Calculated properties

[r²SCAN] PbLaRhTiO6 in R3: formation energy = -2.45 eV per atom
[r²SCAN+rVV10] Cs2Ag2PuSe4 in C2/m: formation energy = -1.19 eV per atom
[r²SCAN+U] Na4Al3CrP8O28 in P1, triclinic: formation energy = -2.71 eV per atom
[r²SCAN] CaCoGeSi2 in I4mm: formation energy = -0.41 eV per atom
[r²SCAN] Ga12RhCa2 in P4/mmm, tetragonal: formation energy = -0.39 eV per atom
[PET-MAD-S 1.6 (machine-learned potential)] ZrPtAl in P-62m (remark: doubtful: it relaxed to a cell whose proportions differ from the given one's by over 8%): formation energy = -1.15 eV per atom
[HSE06] Sn2Pd6Si in P-62m, hexagonal (remark: doubtful: it includes the strain energy of another functional's geometry): formation energy = -0.83 eV per atom
[PBEsol] SnPtMg2 in Cmc21, orthorhombic: formation energy = -0.60 eV per atom
[PET-MAD-S 1.6 (machine-learned potential)] CdPbSTe in R3m, rhombohedral: formation energy = -0.53 eV per atom
[r²SCAN] BaGeTe2 in R-3m, rhombohedral: formation energy = -0.93 eV per atom
[PBEsol] ZnNi4Zr in F-43m, cubic: formation energy = -0.44 eV per atom
[revTPSS] chalcopyrite copper gallium sulfide: formation energy = -0.49 eV per atom
[r²SCAN+U] Ni5SnF12 in I41md: formation energy = -2.25 eV per atom
[HSEsol] IrNb in P4/mmm, tetragonal: formation energy = -0.65 eV per atom
[r²SCAN] Ga2ZnCu4Sc in R-3m, rhombohedral: formation energy = -0.20 eV per atom
[r²SCAN] Na2SH2Se in Pmc21, orthorhombic: formation energy = -0.75 eV per atom